Computed values

With DFT (r2SCAN), we obtain for the ($\mathrm{C_{O}}$ + $\mathrm{F_{i}}$) complex in monoclinic HfO$_{2}$ (P2$_{1}$/c) (remark: C_O–F_i(+5) can rearrange into a lower defect; C_O–F_i(+5) may not be converged; C_O–F_i(+4) can rearrange into a lower defect; C_O–F_i can rearrange into a lower defect) a transition level above valence band (+5/+4) of 0.49 eV.